Calculated properties

Co2PdSn4 (R-3m, #166)
functional: r²SCAN+rVV10
computed VBM–CBM gap: 0.00 eV

stannite Cu2ZnGeSe4 (I-42m)
functional: PBE0-1/3
computed VBM–CBM gap: 2.22 eV
measured: Cu2ZnGeSe4 (tetragonal): band gap = 1.63 eV

Cu2Ir2Ni (R-3m, #166), on the lattice of Ir2Cu2Pd
functional: HSE06
computed VBM–CBM gap: 0.00 eV

3R-WS2 (R3m)
functional: HSE06+D3
computed VBM–CBM gap: 1.72 eV
measured: optical gap = 2.07 eV (3R)

Cu3S4Ti (P-43m, #215)
functional: r2SCAN
computed VBM–CBM gap: 0.00 eV

As4LaSc3Te4 (Pm, #6)
functional: HSE06
computed VBM–CBM gap: 0.36 eV

gamma-germanium(IV) nitride (Fd-3m, #227), on the r2SCAN structure
functional: HSE06
computed VBM–CBM gap: 3.43 eV

K5Hf2F13 (C2/m)
functional: HSE06
computed VBM–CBM gap: 8.77 eV

C10H10N6O (C2/c)
functional: HSE06
computed VBM–CBM gap: 4.34 eV

Cd3MgSe4 (Pmn21, #31)
functional: DD-r²SCANH with spin-orbit coupling
computed VBM–CBM gap: 2.51 eV

C6H6ClNO2S (Cc, #9)
functional: HSE06
computed VBM–CBM gap: 5.01 eV

CaCuGe3Pd2Sr (P1, #1)
functional: HSE06
computed VBM–CBM gap: 0.00 eV

Al4As2NaPd (R-3m, #166)
functional: r2SCAN
computed VBM–CBM gap: 0.00 eV

TiNb2N3 (Cm)
functional: HISS
computed VBM–CBM gap: 0.00 eV

Ba2IrZn (Amm2)
functional: r2SCAN
computed VBM–CBM gap: 0.00 eV

Al4As4Bi3In3 (R3m, #160), at 2 GPa
functional: HSE06
computed VBM–CBM gap: 0.00 eV

Mg3MnN4Sc (Pmc21, #26)
functional: r2SCAN
computed VBM–CBM gap: 0.00 eV

AlNb3Ru6Ti2 (Immm, #71)
functional: r2SCAN
computed VBM–CBM gap: 0.00 eV

CoSO4 (cobalt sulphate) (Pmn21, #31)
functional: HSE06
computed VBM–CBM gap: 4.71 eV

TaNbW10 (P-1)
functional: HISS
computed VBM–CBM gap: 0.00 eV

CdO (cadmium(II) oxide) (I4/m, #87), +3.6% uniaxial strain along [100], other dimensions held
functional: HSE06
computed VBM–CBM gap: 1.55 eV
measured: unstrained CdO (Fm-3m): optical gap = 2.5 eV

Co2Cu3Ni2 (Imm2, #44)
functional: r2SCAN
computed VBM–CBM gap: 0.00 eV

WO3 (Pbcn), +1% uniaxial strain along [100], other dimensions held
functional: r2SCAN
computed VBM–CBM gap: 1.95 eV
measured: WO3 (P21/c): band gap = 2.8 eV (n-type)

In2AlGaTe2Se2 (P1)
functional: r²SCANh
computed VBM–CBM gap: 1.18 eV

ErK3Se6Tm2 (C2/m, #12)
functional: HSE06
remark: 4f levels left out
computed VBM–CBM gap: 2.76 eV

V2SSe3 (Pmn21), +3% biaxial strain in the (001) plane, other dimensions held
functional: HSE06
computed VBM–CBM gap: 0.00 eV

Cu2SSe2Si (100) (Cmc21, #36), 11.4 Å film
functional: HSE06
computed VBM–CBM gap: 2.40 eV

Au4BaSr7 (P3m1, #156)
functional: rVV10
computed VBM–CBM gap: 0.00 eV

AsCa2Mg2P3Sr2 (Cm, #8), +1.5% shear strain between [001] and [010]
functional: HSE06
computed VBM–CBM gap: 1.75 eV

SrPd2GeSi (P4/nmm)
functional: r2SCAN
computed VBM–CBM gap: 0.00 eV

In2V0.25Ti0.75O5 (Pnma, #62), random-alloy phase
functional: HSE06
computed VBM–CBM gap: 2.23 eV

ClCs4I4Tl (I4, #79)
functional: LDA
computed VBM–CBM gap: 3.61 eV